With r2SCAN, we obtain for Fe7Co [Pmmm] a volume of the conventional unit cell (8 atoms) of 92.85 Å³ and a volume per atom of 11.61 Å³.
Calculations on tetragonal MgSc₂Ni [No. 123] with PBEsol yield a unit cell volume (4 atoms) of 76.47 Å³ and a volume per atom of 19.12 Å³.
With r2SCAN, we obtain for NaBiP2Se6 [P21] a volume of the conventional unit cell of 525.0 Å³ and a number of atoms in the cell of 20.
Calculations on SbAsO3 [P21/c] with r2SCAN yield a unit cell volume of 362.0 Å³ and a number of atoms in the cell of 20.
With r²SCAN+rVV10, we obtain for tetragonal LiReO₂F₄ [No. 113] a unit cell volume (Z = 2) of 189.0 Å³.
Calculations on TiTe5 [Cmcm] with vdW-DF-cx yield a cell volume of 736.1 Å³ and a number of formula units Z of 4.
Calculations on LiMgSb [P63mc] with r2SCAN yield a cell volume (6 atoms) of 146.0 Å³.
With PBEsol, we obtain for tetragonal RuNi₃Cu₃ [No. 107] a unit cell volume (Z = 2) of 158.0 Å³.